Task: estimate the r2SCAN+rVV10 result for SnC [P-3m1].
Answer: magnetic moment 0.00 μB per formula unit

Q: What does r2SCAN+rVV10 give for MoAu5P4 [P21/m]?
A: The magnetic moment is 0.00 μB per formula unit.

Task: estimate the r2SCAN result for CrCoB3 [Cmcm].
Answer: magnetic moment 0.00 μB per formula unit

Q: What does r2SCAN give for La4SnGeO [Cmcm]?
A: The magnetic moment is 1.40 μB per formula unit.

Q: What does r2SCAN+rVV10 give for orthorhombic Ag₂ZnIn [Cmcm, orthorhombic]?
A: The magnetic moment is 0.00 μB per formula unit.

Q: What does r2SCAN give for Fe4Co4SiGe3 [Pm] (remark: another spin order may be lower)?
A: The magnetic moment is 14.62 μB per formula unit.

Task: estimate the N12 result for Mn4Ir2Rh4Pt2Al3Ga [Fmm2] (remark: another spin order may be lower).
Answer: magnetic moment 17.70 μB per formula unit

Q: What does r2SCAN give for cubic ZrTi₂Nb [Fm3̄m, cubic]?
A: The magnetic moment is 0.00 μB per formula unit.

Q: What does r2SCAN give for orthorhombic Tl₂GeO₃ [Aem2, orthorhombic]?
A: The magnetic moment is 0.00 μB per formula unit.

Q: What does r2SCAN+U give for orthorhombic BaV₁₀O₁₅ [Cmce, orthorhombic]?
A: The magnetic moment is 0.00 μB per formula unit.

Task: estimate the r2SCAN+U result for tetragonal CrNbVO₆ [P4̄2₁m, tetragonal].
Answer: magnetic moment 4.00 μB per formula unit

Task: estimate the LDA result for Hf3V2N5 [Immm] (remark: doubtful).
Answer: magnetic moment 0.00 μB per formula unit

Q: What does PBE give for rhombohedral KIrS₂ [R3̄m, rhombohedral]?
A: The magnetic moment is 0.00 μB per formula unit.

Task: estimate the r2SCAN+U result for orthorhombic CuMgPt₂O₆ [Cmmm, orthorhombic].
Answer: magnetic moment 0.00 μB per formula unit

Q: What does r2SCAN give for δ-titanium(II) hydride (remark: the magnetic order is undecided)?
A: The magnetic moment is 0.22 μB per formula unit.

Q: What does PBE give for rock-salt CrN [Fm-3m] (remark: not the ground state)?
A: The magnetic moment is 2.10 μB per formula unit.

Q: What does PBEsol give for tetragonal MgNbCo₄Ga₂ [P4/mmm, tetragonal] (remark: another spin order may be lower)?
A: The magnetic moment is 1.08 μB per formula unit.

Task: estimate the r2SCAN result for tetragonal Mn₄Pd₃Au₈ [P4/mmm, tetragonal].
Answer: magnetic moment 18.26 μB per formula unit

Task: estimate the vdW-DF3-opt2 result for triclinic rhenium selenide sulfide [P1̄, triclinic].
Answer: magnetic moment 0.00 μB per formula unit

Q: What does r2SCAN give for tetragonal Zn₂SnS₄ [I4̄, tetragonal]?
A: The magnetic moment is 0.00 μB per formula unit.

Task: estimate the HSE06 result for monoclinic Cu₂Ge₃O₈ [C2/m, monoclinic] (remark: not the ground state; doubtful: two programs disagree under PBEsol).
Answer: magnetic moment 2.00 μB per formula unit

Q: What does HSE06+D3 give for orthorhombic cadmium hydroxide fluoride [Pmn2₁, orthorhombic]?
A: The magnetic moment is 0.00 μB per formula unit.

Task: estimate the r2SCAN result for orthorhombic Co₂Ni [Pnma, orthorhombic].
Answer: magnetic moment 4.36 μB per formula unit

Task: estimate the r2SCAN result for Nb3Mo2Ge3C [P63/mcm].
Answer: magnetic moment 0.00 μB per formula unit